formula  symmetry  theory  remark  result
silver iron tin sulfide Ag2FeSnS4  Fmm2  DFT (PBEsol)  -  unit-cell volume (Z = 4) 698.1 Å³
SiBr3  R-3  rev-vdW-DF2  -  volume of the conventional unit cell (hexagonal axes) 799.2 Å³; number of atoms in the cell 24
intermetallic VFeCoAg  Pmmm  DFT (PBEsol)  doubtful  unit cell volume 49.53 Å³; number of formula units Z 1
ZnGeSbAs  I212121  hybrid DFT (HSE06)  -  cell volume V 408.2 Å³; number of atoms in the cell 16
cubic cesium tin chloride  -  vdW-DF2  -  volume of the conventional unit cell 185.7 Å³; number of formula units Z 1
zirconium titanium oxide ZrTi2O  Cmmm  DFT (r2SCAN)  -  cell volume 118.5 Å³; number of formula units Z 2; volume per atom 14.81 Å³
scandium gallium nitride Sc2GaN3  Immm  DFT (PBEsol)  -  unit cell volume (12 atoms) 127.6 Å³
intermetallic TaCo  Pmma  DFT (PBE)  -  volume of the unit cell 57.08 Å³; number of formula units Z 2
SrAcTl2  Fm-3m  DFT (r2SCAN)  -  unit cell volume (Z = 4) 550.2 Å³; volume per atom 34.39 Å³
SrZrO3 (strontium zirconate)  Pnma  r²SCAN+D4  -  unit cell volume 276.2 Å³; number of atoms in the cell 20
ordered Cd0.5Hg0.5Sn0.5Si0.5Bi2  I-4  DFT (LDA)  -  unit cell volume (16 atoms) 545.5 Å³
intermetallic RhAl2In  I-4m2  SCAN  -  cell volume (Z = 2) 126.4 Å³
PbMg4Te3Se2  C2/m  PET-OMAD-S (machine-learned potential)  -  volume of the conventional unit cell 499.0 Å³; number of atoms in the cell 20; volume per atom 24.95 Å³
platinum germanide Pt2Ge3  P-3m1  vdW-DF3-opt1  -  conventional cell volume (5 atoms) 89.05 Å³
HfCuPO  P4/nmm  hybrid DFT (HSE06)  -  cell volume V 104.2 Å³; number of atoms in the cell 8
cerium protactinium nitride Ce5PaN6  C2/m  DFT (r2SCAN)  -  conventional cell volume 390.7 Å³; number of formula units Z 2
Ra4CaCu2O6(CO3)  Amm2  r²SCAN+U  -  unit-cell volume 571.9 Å³; number of formula units Z 2
lanthanum platinum arsenide La2PtAs2  P63/mmc  DFT (r2SCAN)  -  unit-cell volume 254.2 Å³; number of atoms in the cell 10
ordered Mg0.5Cd0.5  P4/mmm  DFT (PBEsol)  -  unit cell volume (2 atoms) 41.36 Å³; volume per atom 20.68 Å³
hexagonal cesium magnesium chloride  -  DFT (PBE)  -  cell volume (Z = 2) 300.6 Å³
Ga2NSb  P3m1  DFT (PBEsol)  -  cell volume 288.7 Å³; number of atoms in the cell 16; volume per atom 18.04 Å³
intermetallic YTiVIr2  F222  hybrid DFT (HSE06)  -  volume of the unit cell 366.7 Å³; number of formula units Z 4
magnesium molybdenum oxide MgMoO3  P-1  r²SCAN+U  -  unit cell volume (Z = 2) 109.5 Å³
WCr3B4  Imm2  DFT (r2SCAN)  -  volume of the conventional unit cell 142.6 Å³; number of formula units Z 2; volume per atom 8.910 Å³
intermetallic SrMg2Zn2Ga2  R-3m  DFT (r2SCAN)  -  conventional cell volume (hexagonal axes) 445.2 Å³; number of atoms in the cell 21
La8Ge5I  I-4  DFT (r2SCAN)  -  unit cell volume 837.8 Å³; number of atoms in the cell 28
YCl3 (yttrium chloride)  C2/m  B3LYP  it relaxed far from the starting structure  cell volume (16 atoms) 831.8 Å³
Cd4SnSTe4  R-3m  DFT (PBEsol)  -  conventional cell volume (hexagonal axes, 30 atoms) 785.2 Å³
kesterite Cu2ZnSnSe4  I-4  DFT (PBEsol)  -  cell volume V 363.6 Å³; number of atoms in the cell 16
CdSnO2  P4mm  vdW-DF-C09  doubtful: it relaxed to a cell whose proportions differ from the given one's by over 8%  cell volume 66.52 Å³; number of atoms in the cell 4
simple cubic arsenic  -  DFT (PBEsol)  -  volume of the conventional unit cell 19.54 Å³; number of atoms in the cell 1
B2CS  I-42d  DFT (LDA)  -  unit-cell volume 136.2 Å³; number of atoms in the cell 16